When HgTl₂Br₄ (C2/m, monoclinic) is calculated with r²SCAN + spin-orbit coupling, the valence-band spin splitting is 0.00 meV, the spin-splitting coefficient α_VB is 0.00 eV Å, the energy separation of the spin-split conduction bands is 0.00 meV and the spin-splitting parameter α of the conduction band is 0.00 eV Å.
When NaWO₆P (P2₁/c, monoclinic) is calculated with r²SCAN + spin-orbit coupling, the valence-band spin splitting is 0.00 meV, the spin-splitting coefficient α_VB is 0.00 eV Å, the energy separation of the spin-split conduction bands is 0.00 meV and the spin-splitting parameter α of the conduction band is 0.00 eV Å.
When RhMg₂H₅ (P4/nmm, tetragonal) is calculated with r²SCAN + spin-orbit coupling, the valence-band spin splitting is 0.00 meV, the spin-splitting coefficient α_VB is 0.00 eV Å, the energy separation of the spin-split conduction bands is 0.00 meV and the spin-splitting parameter α of the conduction band is 0.00 eV Å.
When In₂BaAs₂ (P2/m, monoclinic) is calculated with r²SCAN + spin-orbit coupling, the valence-band spin splitting is 0.00 meV, the spin-splitting coefficient α_VB is 0.00 eV Å, the energy separation of the spin-split conduction bands is 0.00 meV and the spin-splitting parameter α of the conduction band is 0.00 eV Å.
When KAgCdSe2 (Cmme) is calculated with r²SCAN + spin-orbit coupling, the valence-band spin splitting is 0.00 meV, the spin-splitting coefficient α_VB is 0.00 eV Å, the energy separation of the spin-split conduction bands is 0.00 meV and the spin-splitting parameter α of the conduction band is 0.00 eV Å.
We ran r²SCAN + spin-orbit coupling on InSbO₄ (P2₁/c, monoclinic) and found that its valence-band spin splitting is 0.00 meV, its spin-splitting coefficient α_VB is 0.00 eV Å, its energy separation of the spin-split conduction bands is 0.00 meV and its spin-splitting parameter α of the conduction band is 0.00 eV Å.
When NH₄Cl (P6₃mc, hexagonal) is calculated with r²SCAN + spin-orbit coupling, the valence-band spin splitting is 0.00 meV and the energy separation of the spin-split conduction bands is 0.00 meV.
When SnSrTeSe (Pmm2, orthorhombic) is calculated with r²SCAN + spin-orbit coupling, the valence-band spin splitting is 15 meV, the spin-splitting coefficient α_VB is 0.54 eV Å and the energy separation of the spin-split conduction bands is 190 meV.
We ran r²SCAN + spin-orbit coupling on PdRbHCl₆ (P1̄, triclinic) and found that its valence-band spin splitting is 0.00 meV, its spin-splitting coefficient α_VB is 0.00 eV Å, its energy separation of the spin-split conduction bands is 0.00 meV and its spin-splitting parameter α of the conduction band is 0.00 eV Å.
We ran r²SCAN + spin-orbit coupling on NaBaLaCl6 (P-31c) and found that its valence-band spin splitting is 0.00 meV, its spin-splitting coefficient α_VB is 0.00 eV Å, its energy separation of the spin-split conduction bands is 0.00 meV and its spin-splitting parameter α of the conduction band is 0.00 eV Å.
When BaTiNiAs2 (I-4m2) is calculated with r²SCAN + spin-orbit coupling, the valence-band spin splitting is 0.00 meV, the spin-splitting coefficient α_VB is 0.07 eV Å and the energy separation of the spin-split conduction bands is 16 meV.
We ran r²SCAN + spin-orbit coupling on TiP₂O₇ (P2₁/c, monoclinic) and found that its valence-band spin splitting is 0.00 meV, its spin-splitting coefficient α_VB is 0.00 eV Å, its energy separation of the spin-split conduction bands is 0.00 meV and its spin-splitting parameter α of the conduction band is 0.00 eV Å.
When C10H8I2N2Pd (C2/c) is calculated with r²SCAN + spin-orbit coupling, the valence-band spin splitting is 0.00 meV, the spin-splitting coefficient α_VB is 0.00 eV Å, the energy separation of the spin-split conduction bands is 0.00 meV and the spin-splitting parameter α of the conduction band is 0.00 eV Å.
When C₂H₈FN₄O₄P (Cc, monoclinic) is calculated with r²SCAN + spin-orbit coupling, the valence-band spin splitting is 0.00 meV and the energy separation of the spin-split conduction bands is 0.00 meV.
We ran r²SCAN + spin-orbit coupling on RhSF (P2₁/c, monoclinic) and found that its valence-band spin splitting is 0.00 meV, its spin-splitting coefficient α_VB is 0.00 eV Å, its energy separation of the spin-split conduction bands is 0.00 meV and its spin-splitting parameter α of the conduction band is 0.00 eV Å.
We ran r²SCAN + spin-orbit coupling on AuAsSe (Pca2₁, orthorhombic) and found that its valence-band spin splitting is 45 meV and its energy separation of the spin-split conduction bands is 31 meV.